First-principles data

| Formula | Symmetry | System | measured | Method | Remark | Result |
|---|---|---|---|---|---|---|
| BaV$_2$O$_4$(SeO$_3$)$_2$·H$_2$O | #14 | - | - | DFT (r2SCAN) | - | field gradient Vzz (Ba) 8.09 ×10²¹ V/m²; field gradient's asymmetry (Ba) 0.50; quadrupole coupling size (Ba) 46.2 MHz; highest NQR line (Ba) 24.0 MHz |
| Y$_4$PdS$_3$ | #65 | - | - | DFT (r2SCAN) | - | nearest neighbours (Y–Pd) 2.79 Å; nearest neighbours (Y–S) 2.79 Å |
| TiTaC$_2$ | #123 | - | - | DFT (r2SCAN) | - | interband ε2 (0.5 eV) 13; interband ε2 (0.75 eV) 8.4; interband ε2 (1 eV) 6.6; interband ε2 (1.25 eV) 7.0; interband ε2 (1.5 eV) 7.1; interband ε2 (2 eV) 7.3 |
| rock-salt TbSe | - | - | - | DFT (r2SCAN) | - | plasma frequency 6.71 eV; rms Fermi velocity 9.30 ×10⁵ m/s; resistivity times mean free path 10.7 ×10⁻¹⁶ Ω m² |
| RbLaP$_2$S$_6$ | #14 | - | - | r2SCAN+rVV10 | - | energy above hull 0.0 meV/atom; cohesive energy 4.27 eV/atom; density 3.18 g/cm³ |
| La2RuOsP2O2 | P-4m2 | 99Ru Mössbauer spectrum | - | DFT (r2SCAN) | - | isomer shift against Ru metal (Ru) -0.42 mm/s; quadrupole coupling (Ru) 0.40 mm/s; field gradient Vzz (Ru) 5.14 ×10²¹ V/m²; field gradient's asymmetry (Ru) 0.00 |
| CuNiPt$_2$O$_6$ | #65 | - | - | r2SCAN+U | - | nearest neighbours (Ni–O) 1.83 Å; nearest neighbours (Pt–O) 2.00 Å; nearest neighbours (Cu–O) 2.08 Å |
| Ba$_6$Ti$_4$O$_{13}$(O$_2$) | #6 | - | - | r2SCAN+rVV10 | - | energy of formation -3.26 eV/atom |
| boralsilite (Al$_{16}$Si$_2$B$_6$O$_{37}$) | - | - | - | DFT (r2SCAN) | - | hole mass (along b) 4.3 m_e |
| Sr$_2$Hf$_3$S$_8$ | #12 | - | - | r2SCAN+rVV10 | - | distance to the next valence band 0.00 eV |
| BaSrScTiO$_6$ | #216 | - | - | vdW-DF-cx | - | density of states within about 0.4 eV of the Fermi level 0.598 states/eV per atom |
| CrAsO4 | Pnma | - | - | r2SCAN+U | the magnetic order is undecided | largest atomic moment 2.41 μB; magnetisation 0.52 T; lead of parallel spins over the best other order 0.0 meV per magnetic atom |
| CsTl$_2$InF$_6$ | #166 | - | - | DFT (r2SCAN) | - | energy above hull 14 meV/atom; cohesive energy 3.77 eV/atom; density 5.50 g/cm³; formation energy with spin-orbit coupling -2.484 eV/atom |
| PbTe | #194 | - | PbTe (Fm-3m): formation enthalpy -70.7 kJ/mol (298 K) | DFT (r2SCAN) | - | energy of formation -0.49 eV/atom |
| K$_2$Au$_2$ZrTe$_4$ | #3 | C222-type order, 50% pairs of dissimilar atoms | - | DFT-PBEsol | - | calculated band gap 0.48 eV |
| MnAuZn | P-62m | - | - | r2SCAN+SOC | - | orbital moments (spins along c, Mn) -0.007 μB; orbital moments (spins along c, Zn) -0.001 μB; orbital moments (spins along a, Zn) -0.002 μB |
| RhCuTe$_4$ | #10 | +1.6% [100] uniaxial strain | - | SevenNet-l3i5 (machine-learned potential) | - | lowest optical phonon at the zone centre (negative if imaginary) 34.07 cm⁻¹ |
| Cu$_3$TaTe$_4$ | #215 | I$_{\mathrm{Te}}$ defect | - | hybrid DFT (HSE06) | further charges may be stable | transition level above valence band (+1/0) 1.21 eV; transition level below conduction band (+1/0) 0.51 eV |
| SiTe$_2$ (01$\bar{1}$1)/Sb$_2$S$_3$ (100) interface | - | - | - | r2SCAN+rVV10 | - | shortest distance across 3.50 Å; interface dipole -0.323 eV |
| K3IrF7 | Cm | - | - | DFT (r2SCAN) | - | electron density of states mass 24 m_e; effective density of conduction states at 300 K 3e+21 per cm³; distance to the next conduction band of its spin 2.86 eV; distance to the conduction bottom of the other spin 2.51 eV; hole mass 47 m_e; hole density of states mass 13 m_e |
| CsPdAlF6 | Pnma | - | - | DFT (r2SCAN) | - | field gradient Vzz (Cs) -0.97 ×10²¹ V/m²; field gradient's asymmetry (Cs) 0.15; quadrupole coupling size (Cs) 0.080 MHz; highest NQR line (Cs) 0.017 MHz; field gradient Vzz (Al) 1.25 ×10²¹ V/m²; field gradient's asymmetry (Al) 0.06 |
| Hf$_2$Ag | #139 | - | - | DFT (r2SCAN) | - | rms displacement at 298 K (Hf, c) 0.075 Å; rms displacement at 298 K (Hf, perpendicular to c) 0.066 Å; rms displacement at 298 K (Ag, c) 0.100 Å; rms displacement at 298 K (Ag, perpendicular to c) 0.099 Å |
| LaRhIn (10$\bar{1}$0) surface | #189 | terminated by La over Rh | - | DFT (r2SCAN) | - | tensile surface stress averaged over directions 1.0 N/m |
| HoRh$_3$C | #221 | negative charge carriers (e⁻) | - | hybrid DFT (HSE06) | - | Seebeck coefficient at 900 K (doping 1e+18 per cm³) 36 μV/K; Seebeck coefficient at 900 K (doping 1e+19 per cm³) 36 μV/K; Seebeck coefficient at 900 K (doping 1e+20 per cm³) 28 μV/K; Seebeck coefficient at 900 K (doping 1e+21 per cm³) -18 μV/K |